[r2SCAN] K2ZnSe2 (Ibam): conventional cell volume = 588.2 Å³, number of atoms in the cell = 20
[GFN1-xTB (tight binding)] B3N2P (I-4m2): conventional cell volume (12 atoms) = 93.57 Å³, volume per atom = 7.797 Å³
[MACE-MPA-0+D3(BJ) (machine-learned potential)] Na3Sr3P2Sb (P-62m): conventional cell volume (Z = 1) = 237.6 Å³
[LDA] ZnSnO2 (P4/nmm): conventional cell volume = 108.3 Å³, number of atoms in the cell = 8